Hg$_{24}$Pb$_{17}$Se$_{11}$ (mercury lead selenide) (Amm2) by r²SCAN → intermediate-to-minimum plasma frequency ratio 14.3
Cs$_{2}$Cd$_{6}$As$_{5}$ (cesium cadmium arsenide) (R3m) by r²SCAN → intermediate-to-minimum plasma frequency ratio 6.1